DFT results

[DFT (r2SCAN)] PtDyF7 in P2_1/c, #14: bulk over shear modulus = 1.73, longitudinal sound speed = 4.00 km/s, transverse sound speed = 2.29 km/s, mean sound speed = 2.54 km/s, Debye temperature = 315 K, minimum lattice thermal conductivity = 0.83 W/(m K)
[DFT (r2SCAN)] Os2Yb in P6_3/mmc, #194 (remark: metallic, and in good metals electrons carry most of the heat): bulk over shear modulus = 4.10, longitudinal sound speed = 4.04 km/s, transverse sound speed = 1.73 km/s, mean sound speed = 1.96 km/s, Debye temperature = 225 K, minimum lattice thermal conductivity = 0.62 W/(m K)
[DFT (r2SCAN)] silver metasilicate (Ag2SiO3) in P2_12_12_1, #19: bulk over shear modulus = 5.08, longitudinal sound speed = 4.55 km/s, transverse sound speed = 1.80 km/s, mean sound speed = 2.03 km/s, Debye temperature = 255 K, minimum lattice thermal conductivity = 0.80 W/(m K)
[r2SCAN+rVV10] antimony sulfobromide (SbSBr) in Pnma, #62: bulk over shear modulus = 1.80, longitudinal sound speed = 2.93 km/s, transverse sound speed = 1.65 km/s, mean sound speed = 1.84 km/s, Debye temperature = 183 K, minimum lattice thermal conductivity = 0.39 W/(m K)